DFT results

Crystal	Space group	Method	Volume [Å³ per atom]
I6 Na2 Te1	R-3, #148	r2SCAN+rVV10	38.2
Sb4SiSe8	F-43m	PBEsol	28.4
intermetallic MoAu<sub>4</sub>	I4/mmm, #139	HSE06	16.9
YPd7	Fm-3m	SevenNet-l3i5 (machine-learned potential)	16.6